When Ag4 Pd3 Sc2 (C2/m, No. 12) is calculated with r²SCAN, the real part of the relative permittivity at 633 nm is 4.1 and the absorptive part ε2 of the complex permittivity for 633 nm light is 15. When As3 Ca6 O2 (I4/mmm, No. 139) is calculated with r²SCAN, the real part of the relative permittivity at 633 nm is 4.2 and the absorptive part ε2 of the complex permittivity for 633 nm light is 0.18. When BaMn3Ge2 (P63/mmc) is calculated with r²SCAN, the real part of the relative permittivity at 633 nm is 3.9 and the absorptive part ε2 of the complex permittivity for 633 nm light is 11. When BaPd4In4 (I4/m) is calculated with r²SCAN, the real part of the relative permittivity at 633 nm is -5.3 and the absorptive part ε2 of the complex permittivity for 633 nm light is 8.8. When Ba3 Cu2 P4 (C2/m, No. 12) is calculated with r²SCAN, the real part of the relative permittivity at 633 nm is 6.2 and the absorptive part ε2 of the complex permittivity for 633 nm light is 8.6. We ran r²SCAN on La2PdAg (P21/m) and found that its real part of the relative permittivity at 633 nm is -3.4 and its absorptive part ε2 of the complex permittivity for 633 nm light is 11. When Al20 Ti2 Yb1 (Fd-3m, No. 227) is calculated with r²SCAN, the real part of the relative permittivity at 633 nm is -15 and the absorptive part ε2 of the complex permittivity for 633 nm light is 34. When Al1 Pd1 Si2 Sr1 (I-4m2, No. 119) is calculated with r²SCAN, the real part of the relative permittivity at 633 nm is 5.0 and the absorptive part ε2 of the complex permittivity for 633 nm light is 15. When SrZrPt2 (P4/mmm) is calculated with r²SCAN, the real part of the relative permittivity at 633 nm is 1.4 and the absorptive part ε2 of the complex permittivity for 633 nm light is 13. We ran r²SCAN on Cr3 N1 Rh1 (Pm-3m, No. 221) and found that its real part of the relative permittivity at 633 nm is -2.6 and its absorptive part ε2 of the complex permittivity for 633 nm light is 24. When HfNiCu (Cmmm) is calculated with r²SCAN, the real part of the relative permittivity at 633 nm is 11 and the absorptive part ε2 of the complex permittivity for 633 nm light is 16. When In1 Ti2 Zr2 (I4/mmm, No. 139) is calculated with r²SCAN, the real part of the relative permittivity at 633 nm is -0.07 and the absorptive part ε2 of the complex permittivity for 633 nm light is 21. When Al1 P2 Ti6 (P-62m, No. 189) is calculated with r²SCAN, the real part of the relative permittivity at 633 nm is -5.8 and the absorptive part ε2 of the complex permittivity for 633 nm light is 20. When Cu1 Pd1 Ti2 (P4/mmm, No. 123) is calculated with r²SCAN, the real part of the relative permittivity at 633 nm is -4.0 and the absorptive part ε2 of the complex permittivity for 633 nm light is 13. When lanthanum diiodide (I4/mmm, No. 139) is calculated with r2SCAN+rVV10, the real part of the relative permittivity at 633 nm is 2.8 and the absorptive part ε2 of the complex permittivity for 633 nm light is 2.0. When Sc4RuPt3 (I4/mmm) is calculated with r²SCAN, the real part of the relative permittivity at 633 nm is -4.8 and the absorptive part ε2 of the complex permittivity for 633 nm light is 10. When LaAg2As2 (I4/mmm) is calculated with r²SCAN, the real part of the relative permittivity at 633 nm is 6.7 and the absorptive part ε2 of the complex permittivity for 633 nm light is 13. When Nb2 Ru3 Sc1 (P4/mmm, No. 123) is calculated with r²SCAN, the real part of the relative permittivity at 633 nm is 13 and the absorptive part ε2 of the complex permittivity for 633 nm light is 29. We ran r²SCAN on Al6 Ba2 Pd1 Zn1 (R-3m, No. 166) and found that its real part of the relative permittivity at 633 nm is 5.8 and its absorptive part ε2 of the complex permittivity for 633 nm light is 24. We ran r²SCAN on Al1 Cu1 Y2 (Amm2, No. 38) and found that its real part of the relative permittivity at 633 nm is -7.4 and its absorptive part ε2 of the complex permittivity for 633 nm light is 13. We ran r²SCAN on Ag3 Ca2 Y1 (Cmmm, No. 65) and found that its real part of the relative permittivity at 633 nm is -2.8 and its absorptive part ε2 of the complex permittivity for 633 nm light is 7.3. We ran r²SCAN on C2 Hf1 S2 Ti3 (P3m1, No. 156) and found that its real part of the relative permittivity at 633 nm is 0.26 and its absorptive part ε2 of the complex permittivity for 633 nm light is 13. When Mg1 Rh4 Si1 Zn2 (P4/mmm, No. 123) is calculated with r²SCAN, the real part of the relative permittivity at 633 nm is 1.3 and the absorptive part ε2 of the complex permittivity for 633 nm light is 17. We ran r²SCAN on Al1 Au1 Ti1 Zn1 (Pmmm, No. 47) and found that its real part of the relative permittivity at 633 nm is -1.4 and its absorptive part ε2 of the complex permittivity for 633 nm light is 15. When Fe3 Nb1 V2 (P4/mmm, No. 123) is calculated with r²SCAN, the real part of the relative permittivity at 633 nm is -0.81 and the absorptive part ε2 of the complex permittivity for 633 nm light is 20. We ran r²SCAN on Co1 Ni7 (P-6m2, No. 187) and found that its real part of the relative permittivity at 633 nm is -18 and its absorptive part ε2 of the complex permittivity for 633 nm light is 25. When Al1 Ge3 Ni4 Y2 (P-4m2, No. 115) is calculated with r²SCAN, the real part of the relative permittivity at 633 nm is -3.0 and the absorptive part ε2 of the complex permittivity for 633 nm light is 12. When Li1 Rh1 (P-6m2, No. 187) is calculated with r²SCAN, the real part of the relative permittivity at 633 nm is -7.1 and the absorptive part ε2 of the complex permittivity for 633 nm light is 12. We ran r²SCAN on Ge2 Ni1 Tm1 (Cmcm, No. 63) and found that its real part of the relative permittivity at 633 nm is 3.2 and its absorptive part ε2 of the complex permittivity for 633 nm light is 16. We ran r²SCAN on Nb2 Si6 W1 (C222, No. 21) and found that its real part of the relative permittivity at 633 nm is 25 and its absorptive part ε2 of the complex permittivity for 633 nm light is 21. We ran r²SCAN on Ti2CuAu (P4mm) and found that its real part of the relative permittivity at 633 nm is 4.5 and its absorptive part ε2 of the complex permittivity for 633 nm light is 33. We ran r²SCAN on Ca1 Cu8 Zn4 (I4/mmm, No. 139) and found that its real part of the relative permittivity at 633 nm is -18 and its absorptive part ε2 of the complex permittivity for 633 nm light is 12.